According to r2SCAN+SOC, the calcium aluminum phosphide Ca₅Al₂P₆ (space group Pbam, No. 55) has an energy separation of the spin-split valence bands of 0.00 meV, a linear-in-k valence-band spin-splitting parameter of 0.00 eV Å, a spin splitting of the conduction band of 0.00 meV and a CB spin-splitting coefficient α of 0.00 eV Å.
According to r2SCAN+SOC, Mo2O4(P2O7) (space group Pnma) has an energy separation of the spin-split valence bands of 0.00 meV, a linear-in-k valence-band spin-splitting parameter of 0.00 eV Å, a spin splitting of the conduction band of 0.00 meV and a CB spin-splitting coefficient α of 0.00 eV Å.
According to r2SCAN+SOC, the rubidium nickel platinum selenide Rb₂Ni₂PtSe₄ (space group Fmmm, No. 69) has an energy separation of the spin-split valence bands of 0.00 meV, a linear-in-k valence-band spin-splitting parameter of 0.00 eV Å, a spin splitting of the conduction band of 0.00 meV and a CB spin-splitting coefficient α of 0.00 eV Å.
According to r2SCAN+SOC, C₈H₂₄Cl₂N₄ (space group P2₁/c, No. 14) has an energy separation of the spin-split valence bands of 0.00 meV, a linear-in-k valence-band spin-splitting parameter of 0.00 eV Å, a spin splitting of the conduction band of 0.00 meV and a CB spin-splitting coefficient α of 0.00 eV Å.
According to r2SCAN+SOC, CaSbO₂Br (space group P2₁/m, No. 11) has an energy separation of the spin-split valence bands of 0.00 meV, a linear-in-k valence-band spin-splitting parameter of 0.00 eV Å, a spin splitting of the conduction band of 0.00 meV and a CB spin-splitting coefficient α of 0.00 eV Å.
At the r2SCAN+SOC level, the sodium thallium magnesium fluoride NaTlMgF₆ (space group P4₂nm, No. 102) shows an energy separation of the spin-split valence bands of 0.00 meV and a spin splitting of the conduction band of 0.00 meV.
At the r2SCAN+SOC level, C₁₂H₁₆O₄ (space group P1̄, No. 2) shows an energy separation of the spin-split valence bands of 0.00 meV, a linear-in-k valence-band spin-splitting parameter of 0.00 eV Å, a spin splitting of the conduction band of 0.00 meV and a CB spin-splitting coefficient α of 0.00 eV Å.
According to r2SCAN+SOC, K4Li2TiGe4O13 (space group P4nc) has an energy separation of the spin-split valence bands of 0.00 meV and a spin splitting of the conduction band of 0.00 meV.
At the r2SCAN+SOC level, HgCdBr3 (space group C2/m) shows an energy separation of the spin-split valence bands of 0.00 meV, a linear-in-k valence-band spin-splitting parameter of 0.00 eV Å, a spin splitting of the conduction band of 0.00 meV and a CB spin-splitting coefficient α of 0.00 eV Å.
At the r2SCAN+SOC level, MgBr₂·6H₂O (space group C2/m, No. 12) shows an energy separation of the spin-split valence bands of 0.00 meV, a linear-in-k valence-band spin-splitting parameter of 0.00 eV Å, a spin splitting of the conduction band of 0.00 meV and a CB spin-splitting coefficient α of 0.00 eV Å.
According to r2SCAN+SOC, C12H16N6O6 (space group P21/c) has an energy separation of the spin-split valence bands of 0.00 meV, a linear-in-k valence-band spin-splitting parameter of 0.00 eV Å, a spin splitting of the conduction band of 0.00 meV and a CB spin-splitting coefficient α of 0.00 eV Å.
At the r2SCAN+SOC level, NaGaS2 (space group I-42d) shows an energy separation of the spin-split valence bands of 0.00 meV and a spin splitting of the conduction band of 0.00 meV.
According to r2SCAN+SOC, Mg2AuGaSe4 (space group I-42m) has an energy separation of the spin-split valence bands of 9 meV, a linear-in-k valence-band spin-splitting parameter of 0.19 eV Å, a spin splitting of the conduction band of 0.00 meV and a CB spin-splitting coefficient α of 0.24 eV Å.
According to r2SCAN+SOC, InAsO3 (space group Pnma) has an energy separation of the spin-split valence bands of 0.00 meV, a linear-in-k valence-band spin-splitting parameter of 0.00 eV Å, a spin splitting of the conduction band of 0.00 meV and a CB spin-splitting coefficient α of 0.00 eV Å.
According to r2SCAN+SOC, ScGaAl2S6 (space group C2/c) has an energy separation of the spin-split valence bands of 0.00 meV, a linear-in-k valence-band spin-splitting parameter of 0.00 eV Å, a spin splitting of the conduction band of 0.00 meV and a CB spin-splitting coefficient α of 0.00 eV Å.
At the r2SCAN+SOC level, C₇H₅I₂O₂Re (space group C2/m, No. 12) shows an energy separation of the spin-split valence bands of 0.00 meV, a linear-in-k valence-band spin-splitting parameter of 0.00 eV Å, a spin splitting of the conduction band of 0.00 meV and a CB spin-splitting coefficient α of 0.00 eV Å.
According to r2SCAN+SOC, the sodium calcium arsenide NaCaAs (space group Pnma, No. 62) has an energy separation of the spin-split valence bands of 0.00 meV, a linear-in-k valence-band spin-splitting parameter of 0.00 eV Å, a spin splitting of the conduction band of 0.00 meV and a CB spin-splitting coefficient α of 0.00 eV Å.
According to r2SCAN+SOC, the scandium palladium platinum antimonide Sc₂PdPtSb₂ (space group Pm, No. 6) has an energy separation of the spin-split valence bands of 0.00 meV, a spin splitting of the conduction band of 7 meV and a CB spin-splitting coefficient α of 0.16 eV Å.
According to r2SCAN+SOC, the cesium strontium scandium bromide CsSrScBr₆ (space group P3̄1c, No. 163) has an energy separation of the spin-split valence bands of 0.00 meV, a linear-in-k valence-band spin-splitting parameter of 0.00 eV Å, a spin splitting of the conduction band of 0.00 meV and a CB spin-splitting coefficient α of 0.00 eV Å.
At the r2SCAN+SOC level, RbNaSiF6 (space group P312) shows an energy separation of the spin-split valence bands of 2 meV and a spin splitting of the conduction band of 0.00 meV.
According to r2SCAN+SOC, Cs₅OCl₂F (space group Cmc2₁, No. 36) has an energy separation of the spin-split valence bands of 0.00 meV and a spin splitting of the conduction band of 0.00 meV.
According to r2SCAN+SOC, PbSn(AsO4)2 (space group C2/m) has an energy separation of the spin-split valence bands of 0.00 meV, a linear-in-k valence-band spin-splitting parameter of 0.00 eV Å, a spin splitting of the conduction band of 0.00 meV and a CB spin-splitting coefficient α of 0.00 eV Å.
According to r2SCAN+SOC, the sodium cadmium indium fluoride NaCdInF₆ (space group P4₂nm, No. 102) has an energy separation of the spin-split valence bands of 1 meV and a spin splitting of the conduction band of 0.00 meV.
At the r2SCAN+SOC level, RbSnPO4 (space group P21/m) shows an energy separation of the spin-split valence bands of 0.00 meV, a linear-in-k valence-band spin-splitting parameter of 0.00 eV Å, a spin splitting of the conduction band of 0.00 meV and a CB spin-splitting coefficient α of 0.00 eV Å.